DFT results

Q: What does r²SCAN give for TiV4Ru5 (P4/mmm, tetragonal)?
A: The number of 3d electrons per titanium atom in filled states is 2.8, the occupied Ti 3d band center relative to the Fermi level is -2.97 eV, the number of 3d electrons per vanadium atom in filled states is 3.8, the occupied V 3d band center relative to the Fermi level is -2.68 eV, the number of 4d electrons per ruthenium atom in filled states is 7.3 and the occupied Ru 4d band center relative to the Fermi level is -3.49 eV.

Q: What does r²SCAN give for Fe3RhAl4 (P4/mmm)?
A: The number of 3d electrons per iron atom in filled states is 6.9, the occupied Fe 3d band center relative to the Fermi level is -2.39 eV, the number of 4d electrons per rhodium atom in filled states is 8.5, the occupied Rh 4d band center relative to the Fermi level is -3.27 eV, the number of 3p electrons per aluminum atom in filled states is 2.3 and the occupied Al 3p band center relative to the Fermi level is -4.17 eV.

Q: What does r²SCAN give for Pd5Cu4Al (P4/mmm)?
A: The number of 4d electrons per palladium atom in filled states is 9.5, the occupied Pd 4d band center relative to the Fermi level is -2.97 eV, the number of 3d electrons per copper atom in filled states is 9.8, the occupied Cu 3d band center relative to the Fermi level is -2.08 eV, the number of 3p electrons per aluminum atom in filled states is 2.2 and the occupied Al 3p band center relative to the Fermi level is -4.32 eV.

Q: What does r²SCAN+rVV10 give for Cs5LiAs2 (P6_3/mmc, hexagonal)?
A: The number of 5p electrons per cesium atom in filled states is 5.9, the centroid of the occupied Cs 5p PDOS (E_VBM = 0) is -10.01 eV, the number of 4s electrons per arsenic atom in filled states is 1.8, the centroid of the occupied As 4s PDOS (E_VBM = 0) is -8.57 eV, the number of 4p electrons per arsenic atom in filled states is 4.8 and the centroid of the occupied As 4p PDOS (E_VBM = 0) is -0.58 eV.